{"compound": "monoclinic HfO₂", "system": "nitrogen-nitrogen pair (N_O–N_O)", "method": "HSE06", "metastable transition level above valence band (+1/0) [eV]": 2.96, "metastable transition level below conduction band (+1/0) [eV]": 2.73, "metastable transition level above valence band (0/-1) [eV]": 2.93, "metastable transition level below conduction band (0/-1) [eV]": 2.75, "metastable transition level above valence band (-1/-2) [eV]": 1.95, "metastable transition level below conduction band (-1/-2) [eV]": 3.74}
{"compound": "beta-Ga₂O₃", "system": "carbon-hydrogen pair (C_O–Hᵢ)", "method": "HSE06", "metastable transition level above valence band (+1/0) [eV]": 2.79, "metastable transition level below conduction band (+1/0) [eV]": 1.40, "metastable transition level above valence band (0/-1) [eV]": 2.45, "metastable transition level below conduction band (0/-1) [eV]": 1.73}